[r2SCAN+rVV10] 68.1HfO2–22TiO2–5.5La2O3–4.4Nb2O5 glass (mol%) (remark: a learned potential made the glass): mass density (ρ) = 7.640 g/cm^3, elastic modulus = 128.599 GPa, mean cationic coordination number ⟨CN⟩ = 6.318, mean bond length = 2.116 Å, energy of formation = -3.582 eV/atom
[r2SCAN+rVV10] In2VTe4 (P-3m1), at T = 300 K: cubic-to-harmonic force ratio in percent at classical thermal displacements = 21, % of heat-carrying phonon scattering from 4ph processes = 10, wave-like tunneling share of κL in percent = 1
[hybrid DFT (HSE06)] La2AsP (P4/mmm): theoretical Eg = 0.00 eV
[hybrid DFT (HSE06)] Sr2PuBr6 (C2/m): theoretical Eg (monolayer) = 1.63 eV
[DFT (r2SCAN)] LiMn2Te3 (Imm2): net magnetic moment μ = 1.50 μB/atom
[DFT (r2SCAN)] Ba3Ir(CN)3 (P6_3/m): highest phonon frequency ω_max = 1780 cm-1, average phonon frequency = 401 cm-1, Debye temperature ΘD based on the mean phonon frequency ⟨ω⟩ = 769 K, width of the largest phonon bandgap = 1095 cm-1, energy of zero-point lattice vibrations = 74.6 meV/atom, specific heat at constant volume at 298 K = 0.279 kJ/(kg K)
[r2SCAN+D3(BJ)] La2GeBr2 (P-3m1), +3.38% [1-100]/[11-20] shear strain: energy relative to the unstrained structure = 2.783 meV/atom, shearing stress = 0.796 GPa
[HSE03] InAl3As2Sb2 (P3m1), (11-20) face, 4.2 Å thin film: valence band maximum below the vacuum level = 5.70 eV
[DFT (r2SCAN)] ZrRu2P2 (I4/mmm): 4d-projected local density of states at the Fermi level per eV per zirconium atom = 0.59, 4d-projected local density of states at the Fermi level per eV per ruthenium atom = 0.36, 3p-projected local density of states at the Fermi level per eV per phosphorus atom = 0.087
[r2SCAN+rVV10] BaGa2Se4 (Cccm), (023) face (remark: may be polar): E_surf = 0.53 J m-2
[DFT (r2SCAN)] aluminum nitride (Fm-3m): calculated density = 4.14 g/cm^3, energy relative to the most stable decomposition products = 169 meV/atom, cohesive energy per atom = 5.65 eV/atom [measured: AlN (P63mc): density 3.25 g/cm³ (ceramic), cohesive energy 267.8 kcal/mol]
[DFT (r2SCAN)] Cu4ZrO4 (P-1): site magnetic moment (max.) = 0.60 μB, magnetization = 0.00 T, absolute spin polarisation at the Fermi level = 0.00 %, E(lowest non-FM order) − E(FM) = -34 meV per magnetic atom